r2SCAN meta-GGA predicts that KCu4As2 [R-3m] has a partial DOS of Cu 3d states at E_F per eV and Cu atom of 0.17, a partial DOS of As 4s states at E_F per eV and As atom of 0.018 and a partial DOS of As 4p states at E_F per eV and As atom of 0.53.
r2SCAN meta-GGA predicts that monoclinic Pd5Au [C2/m, #12] has a partial DOS of Pd 4d states at E_F per eV and Pd atom of 1.28 and a partial DOS of Au 5d states at E_F per eV and Au atom of 0.35.
r2SCAN meta-GGA predicts that Mg5Sn6 [C2/m] has a partial DOS of Sn 5s states at E_F per eV and Sn atom of 0.066 and a partial DOS of Sn 5p states at E_F per eV and Sn atom of 0.52.
r2SCAN meta-GGA predicts that trigonal Ba3Bi2CdO9 [P-3m1, #164] has a partial DOS of Ba 5d states at E_F per eV and Ba atom of 0.002, a partial DOS of Bi 6s states at E_F per eV and Bi atom of 0.008, a partial DOS of Bi 6p states at E_F per eV and Bi atom of 0.006, a partial DOS of Cd 4d states at E_F per eV and Cd atom of 0.12 and a partial DOS of O 2p states at E_F per eV and O atom of 0.12.
r²SCAN+U gives rhombohedral Ba4CoOs2O12 [R-3m, #166] a partial DOS of Ba 5d states at E_F per eV and Ba atom of 0.061, a partial DOS of Co 3d states at E_F per eV and Co atom of 0.11, a partial DOS of Os 5d states at E_F per eV and Os atom of 1.16 and a partial DOS of O 2p states at E_F per eV and O atom of 0.21.
r2SCAN meta-GGA predicts that monoclinic La2MnSi2 [C2/m, #12] has a partial DOS of La 5d states at E_F per eV and La atom of 0.11, a partial DOS of La 4f states at E_F per eV and La atom of 0.012, a partial DOS of Mn 3d states at E_F per eV and Mn atom of 0.091 and a partial DOS of Si 3p states at E_F per eV and Si atom of 0.050.
r²SCAN+rVV10 predicts that Ca3MgNi2 [C2/m] has a partial DOS of Ca 3d states at E_F per eV and Ca atom of 0.43 and a partial DOS of Ni 3d states at E_F per eV and Ni atom of 0.52.
r2SCAN meta-GGA predicts that orthorhombic ScRh4Ge2 [Pnma, #62] has a partial DOS of Sc 3d states at E_F per eV and Sc atom of 0.26, a partial DOS of Rh 4d states at E_F per eV and Rh atom of 0.50, a partial DOS of Ge 4s states at E_F per eV and Ge atom of 0.021 and a partial DOS of Ge 4p states at E_F per eV and Ge atom of 0.16.
r2SCAN meta-GGA predicts that monoclinic Sc2V4Ga3C3 [C2/c, #15] has a partial DOS of Sc 3d states at E_F per eV and Sc atom of 0.60, a partial DOS of V 3d states at E_F per eV and V atom of 1.09, a partial DOS of Ga 4s states at E_F per eV and Ga atom of 0.033, a partial DOS of Ga 4p states at E_F per eV and Ga atom of 0.14 and a partial DOS of C 2p states at E_F per eV and C atom of 0.062.
r2SCAN meta-GGA predicts that Y4HfP5 [I4/mmm] has a partial DOS of Y 4d states at E_F per eV and Y atom of 0.20, a partial DOS of Hf 5d states at E_F per eV and Hf atom of 0.50 and a partial DOS of P 3p states at E_F per eV and P atom of 0.072.
r2SCAN meta-GGA gives Ti2SnS4 [C2/m] a partial DOS of Ti 3d states at E_F per eV and Ti atom of 1.16, a partial DOS of Sn 5s states at E_F per eV and Sn atom of 0.027, a partial DOS of Sn 5p states at E_F per eV and Sn atom of 0.36 and a partial DOS of S 3p states at E_F per eV and S atom of 0.081.
r2SCAN meta-GGA predicts that cubic CePuAl4 [F-43m, #216] has a partial DOS of Ce 5d states at E_F per eV and Ce atom of 0.74, a partial DOS of Ce 4f states at E_F per eV and Ce atom of 0.81, a partial DOS of Pu 6d states at E_F per eV and Pu atom of 0.72, a partial DOS of Pu 5f states at E_F per eV and Pu atom of 0.73 and a partial DOS of Al 3p states at E_F per eV and Al atom of 0.23.